Na2MnSiO4 [Pc], at 300 K; r2SCAN+U; median phonon MFP for thermal transport 42 nm; median group velocity of heat-carrying phonons 3.1 km s⁻¹; median phonon lifetime (heat-carrying modes) 12 ps
ClH<sub>2</sub>LuO<sub>2</sub> [Pnma], T/K = 300; r2SCAN+rVV10; median phonon MFP for thermal transport 25 nm; median group velocity of heat-carrying phonons 2.3 km s⁻¹; median phonon lifetime (heat-carrying modes) 10 ps
gadolinium thiophosphate (GdPS<sub>4</sub>) [I4<sub>1</sub>/acd], T/K = 300; r2SCAN; median phonon MFP for thermal transport 73 nm; median group velocity of heat-carrying phonons 2.3 km s⁻¹; median phonon lifetime (heat-carrying modes) 24 ps
AuBa<sub>2</sub>Se [Pmmn], T/K = 300; r2SCAN+rVV10; median phonon MFP for thermal transport 14 nm; median group velocity of heat-carrying phonons 1.3 km s⁻¹; median phonon lifetime (heat-carrying modes) 11 ps
Ca<sub>2</sub>O<sub>5</sub>W [C2], T/K = 600; r2SCAN; median phonon MFP for thermal transport 13 nm; median group velocity of heat-carrying phonons 2.7 km s⁻¹; median phonon lifetime (heat-carrying modes) 4.2 ps
GaSiAsS [P3m1], at 300 K; r2SCAN+rVV10; median phonon MFP for thermal transport 130 nm; median group velocity of heat-carrying phonons 2.6 km s⁻¹; median phonon lifetime (heat-carrying modes) 40 ps
FeSeS [Pmn21], at 600 K; r2SCAN; median phonon MFP for thermal transport 25 nm; median group velocity of heat-carrying phonons 3.6 km s⁻¹; median phonon lifetime (heat-carrying modes) 6.6 ps
LiBa2B5O10 [P21/m], at 300 K; r2SCAN; median phonon MFP for thermal transport 14 nm; median group velocity of heat-carrying phonons 2.2 km s⁻¹; median phonon lifetime (heat-carrying modes) 5.7 ps
NiCo(TeO3)2 [C2], at 600 K; r2SCAN+U; median phonon MFP for thermal transport 8.9 nm; median group velocity of heat-carrying phonons 2.2 km s⁻¹; median phonon lifetime (heat-carrying modes) 3.7 ps
AlSe [P63mc], at 300 K; r2SCAN+rVV10; median phonon MFP for thermal transport 100 nm; median group velocity of heat-carrying phonons 2.5 km s⁻¹; median phonon lifetime (heat-carrying modes) 38 ps
O<sub>8</sub>P<sub>2</sub>SnSr [C2/c], T/K = 600; r2SCAN; median phonon MFP for thermal transport 10 nm; median group velocity of heat-carrying phonons 2.9 km s⁻¹; median phonon lifetime (heat-carrying modes) 3.2 ps
Na<sub>8</sub>P<sub>4</sub>Sn [Fd-3m], T/K = 300; r2SCAN; median phonon MFP for thermal transport 26 nm; median group velocity of heat-carrying phonons 2.3 km s⁻¹; median phonon lifetime (heat-carrying modes) 10 ps
O<sub>4</sub>SnV [Cmmm], T/K = 600; r2SCAN+U; median phonon MFP for thermal transport 12 nm; median group velocity of heat-carrying phonons 4.0 km s⁻¹; median phonon lifetime (heat-carrying modes) 2.8 ps
Mg6CrS8 [Fm-3m], at 300 K; r2SCAN; median phonon MFP for thermal transport 13 nm; median group velocity of heat-carrying phonons 3.0 km s⁻¹; median phonon lifetime (heat-carrying modes) 3.8 ps
CrFeO<sub>3</sub> [R-3], T/K = 600; r2SCAN+U; median phonon MFP for thermal transport 25 nm; median group velocity of heat-carrying phonons 4.2 km s⁻¹; median phonon lifetime (heat-carrying modes) 5.1 ps
Ca<sub>3</sub>CoO<sub>6</sub>Sc [R-3c], T/K = 300; r2SCAN+U; median phonon MFP for thermal transport 21 nm; median group velocity of heat-carrying phonons 4.2 km s⁻¹; median phonon lifetime (heat-carrying modes) 5.0 ps